First-principles data

formula & symmetry & system & functional & result \\
\hline
Mg$_6$SiO$_8$ & Fm$\bar{3}$m & T = 600 K & r²SCAN & phononic part of the thermal conductivity 8.2 W m-1 K-1; monoisotopic lattice thermal conductivity 8.3 W m-1 K-1; κ$_{ph}$ with boundary scattering for 100 nm grains 6.6 W m-1 K-1; lattice thermal diffusivity (D$_{lat}$) 2.1 mm²/s; isochoric heat capacity Cv 3.93 MJ/(m³ K); heat-capacity-weighted mean anharmonic linewidth relative to frequency (%) 2.5 \\
Cs2(OH)Cl & P21/m & - & HSE06 & theoretical smallest direct gap 5.44 eV; theoretical SOC-corrected band gap 5.21 eV \\
Pd3CuAl & Cmcm & - & r²SCAN & ε$_2$^inter(3 eV) 9.1; ε$_2$^inter(5 eV) 4.8 \\
Li2AgCrCl6 & R3 & - & r²SCAN+U & n(Ag 4d) per atom summed over filled states 9.9; band center ε_4d − E$_{VBM}$ of occupied Ag states -1.56 eV; n(Cr 3d) per atom summed over filled states 4.4; band center ε_3d − E$_{VBM}$ of occupied Cr states -2.58 eV; n(Cl 3p) per atom summed over filled states 5.6; band center ε_3p − E$_{VBM}$ of occupied Cl states -2.50 eV \\
YBiTeO$_6$ & P$\bar{3}$1c & negative charge carriers (e⁻) & HSE06 + spin-orbit coupling & Seebeck coefficient at 900 K and a carrier concentration of 1e+18 cm⁻³ -699 μV K⁻¹; Seebeck coefficient at 900 K and a carrier concentration of 1e+19 cm⁻³ -501 μV K⁻¹; Seebeck coefficient at 900 K and a carrier concentration of 1e+20 cm⁻³ -309 μV K⁻¹; Seebeck coefficient at 900 K and a carrier concentration of 1e+21 cm⁻³ -133 μV K⁻¹ \\
C30H26Cu3N4O10 & P-1 & - & r²SCAN+rVV10 & B/G 2.71; longitudinal wave velocity 2.98 km s⁻¹; transverse elastic wave velocity v$_t$ 1.48 km s⁻¹; average elastic wave velocity v$_m$ 1.66 km s⁻¹; Debye characteristic temperature 234 K; minimum lattice thermal conductivity 0.74 W m-1 K-1 \\
HfPd3 & R-3m & - & r²SCAN & unscreened intraband plasma energy 3.14 eV; smallest principal Drude plasma energy ħω_p 2.97 eV; lowest plasmon excitation energy 10.39 eV; solar absorptance of an opaque sample 47 %; visible light transmittance of a 10 nm film 13 %; width of the energy range where the principal components of Re ε differ in sign 0.00 eV \\
Tl$_2$HgGeTe$_4$ & I$\bar{4}$2m & negative charge carriers (e⁻) & HSE06 + spin-orbit coupling & peak relaxation-time-normalized power factor at room temperature with S at least 100 μV K⁻¹ in absolute value 6.1 ×10¹⁰ W/(m K² s); peak relaxation-time-normalized power factor at 600 K with S at least 100 μV K⁻¹ in absolute value 24 ×10¹⁰ W/(m K² s) \\
NiMnSe4 & P2/m & - & r²SCAN + spin-orbit coupling & spin part of the magnetisation 0.32 T \\
NiAu & - & (001) film, about 14 Å thick, with Ag for the outermost Au & optB86b-vdW & electronic density of states near the Fermi level (within about 0.2 eV) 1.007 states/eV per atom; spin polarisation of the electronic states near the Fermi level -54.53 %; largest on-site spin moment 0.434 μB \\
ThPt$_4$Ge$_{12}$ & Im$\bar{3}$ & - & r²SCAN & elastic constant C$_{11}$ 191 GPa; elastic constant C$_{12}$ 92.1 GPa; elastic constant C$_{44}$ 24.8 GPa \\
ScPd2AgGa2 & P-3m1 & - & PET-OMat-S (machine-learned potential) & softest optical mode frequency at q = 0 (negative if unstable) 56.42 1/cm \\
CaGe$_2$VO$_7$ & C2 & - & r²SCAN+U & onset of opposite-spin states below the top of the valence band 1.15 eV; absolute difference between majority- and minority-spin CBM energies 0.81 eV \\
Ba$_2$Ag(PO$_4$)$_2$ & C2/m & - & r²SCAN & crystallographic density D$_x$ 4.38 g cm⁻³; E$_{compound}$ − E$_{competing}$ phases -6 meV/atom; atomisation energy per atom 5.39 eV atom⁻¹ \\
CsKCdF$_4$ & I4mm & - & r²SCAN & volume 19.7 Å³ per atom \\
CmBr2Cl & Pm & - & r²SCAN+rVV10 & number of electrons in occupied 6d states per curium atom 1.7; number of electrons in occupied 5f states per curium atom 7.1; occupied Cm 5f band center relative to the VBM -2.06 eV; n(Br 4p) per atom summed over filled states 5.3; band center ε_4p − E$_{VBM}$ of occupied Br states -1.58 eV; n(Cl 3p) per atom summed over filled states 5.4 \\